First-principles data

We ran DFT-PBEsol on hcp Cd (remark: doubtful: the k-mesh, or the interpolation on it, may be too coarse) and found that its volume of the conventional unit cell (2 atoms) is 41.55 Å³ and its volume per atom is 20.78 Å³. When Ni$_{9}$MoSb$_{2}$ in P4/mmm, no. 123 is calculated with DFT-PBEsol, the unit cell volume is 145.9 Å³ and the number of formula units Z is 1. We ran PBE+U on VAgLi$_{2}$O$_{3}$ in P4$_{2}$/mnm, no. 136 and found that its unit cell volume is 325.9 Å³ and its number of formula units Z is 4. When Sc$_{2}$Si$_{3}$Ge in Pm, no. 6 is calculated with PET-OMat-S (machine-learned potential), the conventional cell volume is 103.9 Å³, the number of atoms in the cell is 6 and the volume per atom is 17.32 Å³. When TiPt2S6 in R-3 is calculated with HSE06+D3, the unit cell volume (hexagonal axes, Z = 3) is 527.2 Å³. When TaCl$_{4}$ in P4/mcc, no. 124 is calculated with MACE-MPA-0 (machine-learned potential), the unit cell volume is 284.0 Å³ and the number of atoms in the cell is 10. When PdPt$_{3}$GeSi$_{3}$ in Pm, no. 6 is calculated with DFT-PBE, the unit-cell volume (Z = 1) is 125.4 Å³. We ran MACE-MPA-0+D3(BJ) (machine-learned potential) on hexagonal Na$_{2}$CO$_{3}$ and found that its unit cell volume (Z = 2) is 149.8 Å³.